Simulation summary

Calculations on Sc3As2Se (Immm) with OFR2 yield a volume of the unit cell (12 atoms) of 240.4 Å³ and a volume per atom of 20.03 Å³.
Calculations on Pb3CGe2 (I-4m2) with vdW-DF-cx yield a unit cell volume of 336.3 Å³, a number of atoms in the cell of 12 and a volume per atom of 28.03 Å³.
Calculations on PdNiSb4 (P4/mmm) with SevenNet-l3i5 (machine-learned potential) yield a unit cell volume of 139.5 Å³ and a number of formula units Z of 1.
With r²SCAN, we obtain for LaGaV2O8 (P-3m1) a unit cell volume of 169.2 Å³ and a number of atoms in the cell of 12.